Simulation summary

Crystal	Space group	Theory	Ratio of the lowest phonon gap's upper edge to its lower (1 if there is no gap) by r2SCAN	Zero-point energy by r2SCAN [meV per atom]	Vibrational entropy at 298 K by r2SCAN [J/(mol K)]
orthorhombic InSbS	Pnma, no. 62	r²SCAN+rVV10, harmonic	1.33	28.1	116.7